Calculated properties

r2SCAN meta-GGA gives Pt3AgCu8 [C2/m] a unit cell volume of 311.4 Å³, a number of atoms in the cell of 24 and a volume per atom of 12.98 Å³. r2SCAN meta-GGA gives tetragonal Nb2La3Ge2 [P4/nmm] a unit cell volume (28 atoms) of 737.5 Å³. r2SCAN meta-GGA predicts that triclinic Bi4B4O14 [P-1] has a unit cell volume (22 atoms) of 290.4 Å³ and a volume per atom of 13.20 Å³. MACE-MPA-0 (machine-learned potential) gives C15 Cr2Zr [Fd-3m] a unit cell volume of 368.6 Å³, a number of atoms in the cell of 24 and a volume per atom of 15.36 Å³. r2SCAN meta-GGA predicts that cubic HfURb2O6 [Fm-3m] has a unit cell volume of 596.8 Å³ and a number of formula units Z of 4. PET-MAD-S 1.6 (machine-learned potential) predicts that monoclinic GeHf2N4 [Pm] has a unit cell volume (Z = 2) of 208.6 Å³ and a volume per atom of 14.90 Å³. r2SCAN meta-GGA predicts that hexagonal AuCuBa [P-6m2] has a unit cell volume (3 atoms) of 79.44 Å³. r2SCAN+rVV10 predicts that trigonal NiFeTe [P-3m1] has a unit cell volume (6 atoms) of 106.7 Å³ and a volume per atom of 17.78 Å³. GFN1-xTB (tight binding) gives 4H-germanium carbide a unit cell volume of 99.40 Å³ and a number of atoms in the cell of 8. DFT-LDA gives PtCd2In [P4/mmm] a unit cell volume (4 atoms) of 72.20 Å³ and a volume per atom of 18.05 Å³. vdW-DF gives tetragonal SnIn3Ag12 [P4/mmm] a unit cell volume (Z = 1) of 332.7 Å³. rev-vdW-DF2 predicts that tetragonal NiMoTi2 [P4/mmm] has a unit cell volume of 58.02 Å³, a number of formula units Z of 1 and a volume per atom of 14.50 Å³. r2SCAN+rVV10 gives orthorhombic nickel diselenide a unit cell volume of 105.8 Å³, a number of atoms in the cell of 6 and a volume per atom of 17.63 Å³. DFT (PBEsol) gives tetragonal Ga2RhV5 [P-4m2] a unit cell volume of 105.0 Å³ and a number of formula units Z of 1. SG4 predicts that monoclinic MoWNb2 [C2/m] has a unit cell volume (8 atoms) of 131.0 Å³. HSE06+D3 predicts that orthorhombic BaKCsO2 [P212121] has a unit cell volume (Z = 4) of 488.4 Å³. r2SCAN meta-GGA predicts that cubic Ni2Zr4O [Fd-3m] has a unit cell volume (Z = 16) of 1813 Å³. r2SCAN meta-GGA gives tetragonal Nb4Si4BiSb3 [I4mm] a unit cell volume of 445.9 Å³ and a number of formula units Z of 2. r2SCAN meta-GGA predicts that tetragonal Sn2ZnIr2 [P-4c2] has a unit cell volume (Z = 4) of 359.4 Å³ and a volume per atom of 17.97 Å³. r2SCAN meta-GGA predicts that trigonal MgTb6O6Cl8 [P-3m1] has a unit cell volume (Z = 1) of 435.5 Å³. HSE06 hybrid DFT predicts that HfU3N4 [Pm-3m] (remark: doubtful) has a unit cell volume of 108.8 Å³ and a number of atoms in the cell of 8. r2SCAN meta-GGA gives rhombohedral AgZr [R-3m] a unit cell volume (hexagonal axes) of 120.1 Å³ and a number of formula units Z of 3. PET-OMat-S (machine-learned potential) gives hexagonal Zn3Ni2Sr [P6/mmm] a unit cell volume (6 atoms) of 101.4 Å³ and a volume per atom of 16.90 Å³. r2SCAN+rVV10 gives monoclinic TcCs2Br4Cl2 [C2/m] a unit cell volume of 572.9 Å³, a number of atoms in the cell of 18 and a volume per atom of 31.83 Å³. DFT (PBEsol) gives fcc lanthanum metal a unit cell volume of 134.3 Å³ and a number of atoms in the cell of 4. r2SCAN+rVV10 gives Cs2HgPdCl6 [I4/mmm] a unit cell volume of 577.6 Å³, a number of atoms in the cell of 20 and a volume per atom of 28.88 Å³. r2SCAN meta-GGA gives ZrVO3(PO4) [C2/m] a unit cell volume (40 atoms) of 722.8 Å³. r2SCAN meta-GGA predicts that Al5N3PAs [Imm2] has a unit cell volume of 280.8 Å³, a number of formula units Z of 2 and a volume per atom of 14.04 Å³. r2SCAN meta-GGA gives diopside (calcium magnesium disilicate) [C2/c] a unit cell volume of 439.5 Å³ and a number of formula units Z of 4. DFT (PBEsol) predicts that trigonal Zn2Pd [P-3m1] has a unit cell volume of 42.61 Å³, a number of formula units Z of 1 and a volume per atom of 14.20 Å³. GFN1-xTB (tight binding) predicts that hexagonal-diamond Ge [P63/mmc] has a unit cell volume (4 atoms) of 97.31 Å³. DFT (PBEsol) predicts that tetragonal Cu2CeSiGe [I4mm] has a unit cell volume of 162.9 Å³ and a number of formula units Z of 2.